First-principles data

amorphous lanthanum hafnium silicon oxide (La$_{0.62}$Hf$_{0.31}$Si$_{0.07}$O$_{1.69}$) | r²SCAN+rVV10 (remark: a learned potential made the glass) | density 6.960 g/cm³ | Young's modulus 89.426 GPa | mean coordination of the cations 6.401 | mean bond length 2.333 Å | formation energy -3.705 eV/atom
ZrGa$_2$Sr$_3$O$_8$ [#164] | r2SCAN meta-GGA | density 5.11 g/cm³
amorphous AlSiON (24.3 at.% Al, 16.2 at.% Si, 41.1 at.% O and 18.5 at.% N) | r²SCAN+rVV10 (remark: a learned potential made the glass) | density 3.01 g/cm³
YZn3GaBi4 [P-3] | r²SCAN+rVV10 | density 8.54 g/cm³ | energy above competing phases 58 meV/atom | cohesive energy 2.74 eV/atom | states at Fermi level 0.19 per eV per atom
ordered Sc$_{2.5}$In$_{0.5}$N$_2$ [#194], nonmagnetic calculation | r2SCAN meta-GGA | density 4.83 g/cm³ | cohesive energy 6.03 eV/atom | states at Fermi level 0.189 per eV per atom
Ca$_2$K$_2$Si$_2$O$_7$ [#162] | r2SCAN meta-GGA | density 3.10 g/cm³ | energy above competing phases 11 meV/atom | cohesive energy 5.65 eV/atom
Mo$_3$Ba$_4$O$_{10}$ [#139] | r²SCAN+U | density 6.67 g/cm³ | energy above competing phases 11 meV/atom
amorphous indium tungsten zinc oxide (In$_{0.63}$W$_{0.2}$Zn$_{0.17}$O$_{1.715}$) | r²SCAN+rVV10 (remark: a learned potential made the glass) | density 6.875 g/cm³ | Young's modulus 97.032 GPa | mean coordination of the cations 5.412 | mean bond length 2.084 Å | formation energy -1.900 eV/atom
ordered Ti$_{0.5}$Hf$_{0.5}$Mn$_2$ [#164] | GGA-PBEsol | density 9.615 g/cm³ | mean distance to the nearest neighbour 2.476 Å | lattice constant a 4.756 Å | lattice constant c 7.865 Å | mean distance from the Hf site to its 16 nearest neighbours 2.853 Å
amorphous niobium silicon oxide (Nb$_{0.55}$Si$_{0.45}$O$_{2.275}$) | r²SCAN+rVV10 (remark: a learned potential made the glass; the cells have voids) | density 3.30 g/cm³
CaTe$_2$O$_7$ [#74] | r2SCAN meta-GGA | density 5.07 g/cm³ | energy above competing phases 34 meV/atom | cohesive energy 4.17 eV/atom
amorphous AlSiON (30 at.% Al, 10 at.% Si, 49.8 at.% O and 10.2 at.% N) | r²SCAN+rVV10 (remark: a learned potential made the glass) | density 3.024 g/cm³ | Young's modulus 156.334 GPa | mean coordination of the cations 4.365 | mean bond length 1.788 Å | formation energy -2.778 eV/atom
Ta$_2$S$_3$ [#11] | r²SCAN+rVV10 | density 8.67 g/cm³ | energy above competing phases 59 meV/atom | cohesive energy 6.36 eV/atom | states at Fermi level 0.45 per eV per atom
MoNbTi$_3$Si$_3$ [#99] | r2SCAN meta-GGA | density 5.641 g/cm³ | mean distance to the nearest neighbour 2.629 Å | lattice constant a 3.702 Å | lattice constant c 8.949 Å | mean distance from the Si site to its 12 nearest neighbours 2.809 Å
Ni$_6$Sc$_{12}$Si [#204] | r2SCAN meta-GGA | density 4.29 g/cm³
In$_2$BaP$_2$ [#194] | r²SCAN+rVV10 | density 5.14 g/cm³ | energy above competing phases 6 meV/atom | cohesive energy 3.69 eV/atom
Ti5Sn3 [P63/mcm] | r2SCAN meta-GGA | density 6.51 g/cm³ | energy above competing phases -1 meV/atom | cohesive energy 4.54 eV/atom | states at Fermi level 0.67 per eV per atom
Co-Fe-B glass (34 at.% Fe and 19 at.% B, balance Co) | r2SCAN meta-GGA (remark: a learned potential made the glass) | density 7.934 g/cm³ | mean coordination 12.315 | mean bond length 2.441 Å | formation energy 0.005 eV/atom
magnesium germanium arsenide [#115] | r2SCAN meta-GGA | density 4.16 g/cm³ | energy above competing phases 71 meV/atom | cohesive energy 3.12 eV/atom
Sn$_5$Yb$_3$ [#63] | r2SCAN meta-GGA | density 8.74 g/cm³ | energy above competing phases -9 meV/atom | cohesive energy 3.39 eV/atom
GeVO$_3$ [#148] | r²SCAN+U | density 5.62 g/cm³ | energy above competing phases 81 meV/atom
IrInCoS$_4$ [#11] | r²SCAN+rVV10 | density 5.82 g/cm³ | energy above competing phases 44 meV/atom | cohesive energy 4.50 eV/atom
RuMgNa$_2$H$_6$ [#225] | r2SCAN meta-GGA | density 3.09 g/cm³ | energy above competing phases 61 meV/atom | cohesive energy 2.73 eV/atom
hexagonal Laves phase zirconium dialuminide | revTPSS | density 4.61 g/cm³ | states at Fermi level 0.35 per eV per atom; vs lab value: density 4.561 g/cm³ (X-ray density)
Au3Si [Pm-3m] | r2SCAN meta-GGA | density 15.02 g/cm³ | mean distance to the nearest neighbour 2.892 Å | lattice constant a 4.090 Å | mean distance from the Au site to its 12 nearest neighbours 2.892 Å
amorphous tantalum silicon tellurium oxide (Ta$_{0.64}$Si$_{0.3}$Te$_{0.06}$O$_{2.32}$) | r²SCAN+rVV10 (remark: a learned potential made the glass) | density 5.870 g/cm³ | Young's modulus 80.074 GPa | mean coordination of the cations 4.978 | mean bond length 1.866 Å | formation energy -2.881 eV/atom
WMg$_3$P$_4$ [#2] | r²SCAN+rVV10 | density 4.29 g/cm³ | energy above competing phases 126 meV/atom | cohesive energy 4.04 eV/atom
CdTe3 [I4/mcm] | r²SCAN+rVV10 | density 6.58 g/cm³ | cohesive energy 2.39 eV/atom | states at Fermi level 0.34 per eV per atom
Sc2Ti2O7 [Fd-3m] | r2SCAN meta-GGA | density 4.20 g/cm³ | cohesive energy 6.88 eV/atom
amorphous Sn39In24Ga21Zn16 oxide | r²SCAN+rVV10 (remark: a learned potential made the glass) | density 6.28 g/cm³
Sr2MgTeO6 [C2/m] | r2SCAN meta-GGA | density 5.65 g/cm³ | energy above competing phases -64 meV/atom | cohesive energy 5.01 eV/atom
Np$_2$MnI$_8$ [#12] | r²SCAN+U+rVV10 | density 6.13 g/cm³